Simulation summary

[rev-vdW-DF2] Ta4SnC2As (P-6m2): conventional cell volume (8 atoms) = 120.6 Å³
[BEEF-vdW] TlO3Cl (R3m) (remark: doubtful: it relaxed to a cell whose proportions differ from the given one's by over 8%): conventional cell volume (hexagonal axes) = 301.2 Å³, number of formula units Z = 3
[r²SCAN] Y2Sc6N (Fm-3m): conventional cell volume (Z = 4) = 864.7 Å³
[r²SCAN] MoKO2 (P-1): conventional cell volume = 104.2 Å³, number of formula units Z = 2
[PET-OMAD-S (machine-learned potential)] Cu3Li (I4/mmm): conventional cell volume = 91.55 Å³, number of formula units Z = 2
[rigid-ion Morse (force field)] ZrTiSr2O6 (P4/mmm): conventional cell volume = 133.2 Å³, number of formula units Z = 1, volume per atom = 13.32 Å³
[GGA-PBEsol] Fe3C4 (Fd-3m): conventional cell volume (56 atoms) = 514.3 Å³
[HISS] Na2CuBi (Cmcm): conventional cell volume (Z = 4) = 420.0 Å³